Crystal  Space group  Functional  Remark  Result
hexagonal Rb4OBr2  #189  r2SCAN+rVV10  -  volume of the unit cell (21 atoms) 711.3 Å³
ScPt2Zn  P4/mmm  MACE-MPA-0 (machine-learned potential)  -  volume of the unit cell (4 atoms) 64.30 Å³
orthorhombic Au2O3  #43  PET-OMat-S (machine-learned potential)  -  volume of the unit cell (40 atoms) 553.7 Å³; volume per atom 13.84 Å³
cubic ScRuRhGe  #216  DFT-r2SCAN  -  volume of the unit cell (16 atoms) 233.8 Å³
TbDy3Al8  R3m  DFT-r2SCAN  -  volume of the unit cell (hexagonal axes, Z = 3) 721.4 Å³; volume per atom 20.04 Å³
orthorhombic SrGeO2S  #63  DFT-r2SCAN  -  volume of the unit cell (20 atoms) 358.0 Å³; volume per atom 17.90 Å³
D022 TaAl3  -  DFT-r2SCAN  -  volume of the unit cell (Z = 2) 125.1 Å³
tetragonal BaMgAlSn2  #119  DFT-PBEsol  -  volume of the unit cell 275.3 Å³; number of atoms in the cell 10
monoclinic CrTiO4  #14  r2SCAN+U  -  volume of the unit cell (Z = 2) 119.5 Å³
monoclinic V4Co5RhPt2  #8  DFT-PBEsol  doubtful: it relaxed to a cell whose proportions differ from the given one's by over 8%  volume of the unit cell 286.9 Å³; number of formula units Z 2
ZrTi2Pt2NiGe3  Cm  DFT-r2SCAN  -  volume of the unit cell 312.3 Å³; number of atoms in the cell 18
cubic La2CuVS6  #225  DFT-PBEsol  -  volume of the unit cell 771.7 Å³; number of atoms in the cell 40; volume per atom 19.29 Å³
zinc-blende SiGe  -  DFT-r2SCAN  -  volume of the unit cell 171.8 Å³; number of atoms in the cell 8
B5N3P2  Imm2  DFT-PBEsol  -  volume of the unit cell (20 atoms) 158.6 Å³
orthorhombic KCO2  #55  revPBE  -  volume of the unit cell 254.4 Å³; number of formula units Z 4
tetragonal Cu3AgCl4  #121  DFT-r2SCAN  -  volume of the unit cell (16 atoms) 333.8 Å³
cubic GaB3As4  #215  PET-OMat-S (machine-learned potential)  -  volume of the unit cell 130.1 Å³; number of atoms in the cell 8; volume per atom 16.26 Å³
CdZnS2  P3m1  PET-OMAD-S (machine-learned potential)  -  volume of the unit cell 87.59 Å³; number of formula units Z 1
monoclinic K2Co(HPO3)2·2H2O  #12  DFT-r2SCAN  -  volume of the unit cell 439.3 Å³; number of formula units Z 2
tetragonal GeSn2ZnO4  #99  rev-vdW-DF2  -  volume of the unit cell (Z = 1) 134.7 Å³
half-Heusler LiAlSi  -  rSCAN  -  volume of the unit cell 207.0 Å³; number of atoms in the cell 12
rhombohedral Al3B2As5  #160  DFT (LDA)  -  volume of the unit cell (hexagonal axes) 557.3 Å³; number of formula units Z 3
trigonal In2PAs  #156  GFN1-xTB (tight binding)  -  volume of the unit cell (4 atoms) 109.0 Å³; volume per atom 27.24 Å³
hexagonal TiS  #187  DFT (LDA)  -  volume of the unit cell 27.93 Å³; number of formula units Z 1; volume per atom 13.96 Å³
cubic Na4I3Cl  #221  DFT-PBEsol  -  volume of the unit cell 245.4 Å³; number of formula units Z 1
Cu5Co7  P3m1  DFT-PBEsol  -  volume of the unit cell 129.0 Å³; number of atoms in the cell 12
tetragonal PtNi3Ge2  #99  DFT (LDA)  -  volume of the unit cell (Z = 1) 75.38 Å³; volume per atom 12.56 Å³
trigonal Li3HF2  #164  DFT (LDA)  -  volume of the unit cell 45.11 Å³; number of formula units Z 1
W2Cd  Cmme  DFT-r2SCAN  -  volume of the unit cell (Z = 4) 206.2 Å³
monoclinic CaRe2O6  #14  DFT-r2SCAN  -  volume of the unit cell 215.1 Å³; number of formula units Z 2
monoclinic Ru2CuAl6  #12  SevenNet-l3i5 (machine-learned potential)  doubtful: it relaxed to a cell whose proportions differ from the given one's by over 8%  volume of the unit cell (Z = 2) 252.4 Å³
γ′-TiCo3  -  DFT-r2SCAN  -  volume of the unit cell 46.16 Å³; number of formula units Z 1